WNb4 (C2/m), in the WMo4 lattice by r2SCAN → calculated band gap 0.00 eV
K3CdIn3Br8 (R-3m) by r2SCAN+rVV10 → conduction-band effective mass 1.00 m₀
NH4In(C2O4)2·2H2O (P6222) by r2SCAN+rVV10 → mean force-constant self-term for N 1036 N/m, mean force-constant self-term for H 269 N/m, mean force-constant self-term for In 249 N/m, mean force-constant self-term for C 894 N/m, mean force-constant self-term for O 468 N/m
cubic Pt(100) on cubic ErMg(100) by r2SCAN+rVV10 → work of separation W_sep 5.27 J/m², shortest interatomic distance across the interface 2.50 Å, Φ(film) − Φ(substrate) 2.74 eV